{"compound": "CuWS4", "space_group": "No. 13", "method": "PBEsol+DMFT", "electronic heat capacity coefficient [mJ/(mol K²)]": 8.628}
{"compound": "MnFeCo4Ga2", "space_group": "R-3m", "method": "r2SCAN", "E_hull [meV/atom]": 0.0, "cohesion energy [eV per atom]": 4.30, "DOS at EF [per eV per atom]": 0.58, "unrenormalized Sommerfeld coefficient γ0 [mJ/(mol K²)]": 10.96, "mass density [g cm⁻³]": 8.82}
{"compound": "Sr2LaGaS5", "space_group": "No. 14", "method": "PET-MAD, harmonic, at constant volume, on a structure that the potential relaxed and DFT didn't", "harmonic vibrational heat capacity at T = 298 K using a machine-learning force field (MLFF) [J/(mol K)]": 208.8}
{"compound": "ScTiPd2", "space_group": "No. 225", "method": "r2SCAN", "E_hull [meV/atom]": 92, "cohesion energy [eV per atom]": 4.88, "DOS at EF [per eV per atom]": 0.95, "unrenormalized Sommerfeld coefficient γ0 [mJ/(mol K²)]": 8.96, "mass density [g cm⁻³]": 7.56}
{"compound": "CaCuZn3", "space_group": "No. 63", "method": "r2SCAN", "E_hull [meV/atom]": 56, "cohesion energy [eV per atom]": 2.28, "DOS at EF [per eV per atom]": 0.36, "unrenormalized Sommerfeld coefficient γ0 [mJ/(mol K²)]": 4.20, "mass density [g cm⁻³]": 5.80}
{"compound": "GaAlPAs", "space_group": "No. 160", "method": "PBEsol", "lowest zone-center optical phonon frequency (negative if imaginary) [1/cm]": 71.57, "average linear thermal expansion coefficient at room temperature [×10⁻⁶ K⁻¹]": 4.767, "linear thermal expansion coefficient perpendicular to the c axis at room temperature [×10⁻⁶ K⁻¹]": 4.932, "CTE ∥ c at room temperature [×10⁻⁶ K⁻¹]": 4.436, "macroscopic Grüneisen parameter at room temperature": 0.652, "heat capacity at room temperature under constant pressure [J/(mol K)]": 88.12}
{"compound": "BaSrNi2", "space_group": "No. 38", "method": "r2SCAN", "E_hull [meV/atom]": 108, "cohesion energy [eV per atom]": 3.21, "DOS at EF [per eV per atom]": 0.53, "unrenormalized Sommerfeld coefficient γ0 [mJ/(mol K²)]": 5.04, "mass density [g cm⁻³]": 5.12}
{"compound": "Hf2AgAu", "space_group": "No. 99", "method": "r2SCAN", "E_hull [meV/atom]": 0.0, "cohesion energy [eV per atom]": 5.11, "DOS at EF [per eV per atom]": 0.49, "unrenormalized Sommerfeld coefficient γ0 [mJ/(mol K²)]": 4.56, "mass density [g cm⁻³]": 14.26, "formation enthalpy with spin-orbit coupling [eV per atom]": -0.366}
{"compound": "Ra2YbSnO6", "space_group": "No. 225", "method": "r2SCAN", "E_hull [meV/atom]": 3, "cohesion energy [eV per atom]": 5.15, "DOS at EF [per eV per atom]": 0.30, "unrenormalized Sommerfeld coefficient γ0 [mJ/(mol K²)]": 7.0, "mass density [g cm⁻³]": 9.08, "formation enthalpy with spin-orbit coupling [eV per atom]": -2.640}
{"compound": "CaP5", "space_group": "No. 11", "method": "r2SCAN", "E_hull [meV/atom]": 61, "cohesion energy [eV per atom]": 3.62, "DOS at EF [per eV per atom]": 0.28, "unrenormalized Sommerfeld coefficient γ0 [mJ/(mol K²)]": 3.96, "mass density [g cm⁻³]": 2.61}
{"compound": "LaPd4ZnAl2", "space_group": "No. 166", "method": "r2SCAN", "E_hull [meV/atom]": 42, "cohesion energy [eV per atom]": 4.44, "DOS at EF [per eV per atom]": 0.42, "unrenormalized Sommerfeld coefficient γ0 [mJ/(mol K²)]": 8.00, "mass density [g cm⁻³]": 8.08}
{"compound": "AgRuO3", "space_group": "No. 148", "method": "r2SCAN", "vibrational entropy at 50 K [J/(mol K)]": 14.5, "vibrational entropy at 100 K [J/(mol K)]": 39.0, "vibrational entropy at 200 K [J/(mol K)]": 83.0, "vibrational entropy at 298 K [J/(mol K)]": 119.5, "vibrational entropy at 600 K [J/(mol K)]": 196.0, "vibrational entropy at 1000 K [J/(mol K)]": 257.5}
{"compound": "MnFe2Co", "space_group": "No. 139", "method": "PBEsol+DMFT", "electronic heat capacity coefficient [mJ/(mol K²)]": 36.912}
{"compound": "Sc8CSe3S4", "space_group": "No. 166", "method": "r2SCAN", "E_hull [meV/atom]": 48, "cohesion energy [eV per atom]": 5.56, "DOS at EF [per eV per atom]": 0.44, "unrenormalized Sommerfeld coefficient γ0 [mJ/(mol K²)]": 16.5, "mass density [g cm⁻³]": 4.21}
{"compound": "Sc5Sb4Se", "space_group": "No. 71", "method": "r2SCAN", "E_hull [meV/atom]": 10, "cohesion energy [eV per atom]": 4.54, "DOS at EF [per eV per atom]": 0.26, "unrenormalized Sommerfeld coefficient γ0 [mJ/(mol K²)]": 6.2, "mass density [g cm⁻³]": 5.37, "formation enthalpy with spin-orbit coupling [eV per atom]": -1.260}
{"compound": "Cr5Fe3", "space_group": "No. 65", "method": "PBEsol+DMFT", "electronic heat capacity coefficient [mJ/(mol K²)]": 76.112}
{"compound": "TiAuAl2", "space_group": "No. 123", "method": "PBEsol+DMFT", "electronic heat capacity coefficient [mJ/(mol K²)]": 5.312}
{"compound": "La2Fe5B4", "space_group": "No. 69", "method": "r2SCAN", "E_hull [meV/atom]": 104, "cohesion energy [eV per atom]": 5.27, "DOS at EF [per eV per atom]": 0.30, "unrenormalized Sommerfeld coefficient γ0 [mJ/(mol K²)]": 7.8, "mass density [g cm⁻³]": 7.05}
{"compound": "Lu15Co16Ni17", "space_group": "F-43m", "method": "r2SCAN, harmonic, at constant volume", "harmonic heat capacity at 298 K by r2SCAN [J/(mol K)]": 1138}
{"compound": "MoCr2C", "space_group": "No. 63", "method": "r2SCAN", "E_hull [meV/atom]": 162, "cohesion energy [eV per atom]": 4.97, "DOS at EF [per eV per atom]": 0.67, "unrenormalized Sommerfeld coefficient γ0 [mJ/(mol K²)]": 6.36, "mass density [g cm⁻³]": 8.41}
{"compound": "La12Ga6C", "space_group": "R-3", "method": "r2SCAN", "E_hull [meV/atom]": 72, "cohesion energy [eV per atom]": 4.21, "DOS at EF [per eV per atom]": 0.61, "unrenormalized Sommerfeld coefficient γ0 [mJ/(mol K²)]": 27.2, "mass density [g cm⁻³]": 5.94}
{"compound": "Hf2TiCN", "space_group": "No. 160", "method": "PBEsol+DMFT", "electronic heat capacity coefficient [mJ/(mol K²)]": 13.790}
{"compound": "CuNb2S4", "space_group": "No. 156", "method": "r2SCAN+rVV10", "E_hull [meV/atom]": 33, "cohesion energy [eV per atom]": 5.39, "DOS at EF [per eV per atom]": 0.36, "unrenormalized Sommerfeld coefficient γ0 [mJ/(mol K²)]": 5.88, "mass density [g cm⁻³]": 5.05}
{"compound": "β-Ti3Au", "method": "PBEsol+DMFT", "electronic heat capacity coefficient [mJ/(mol K²)]": 10.640}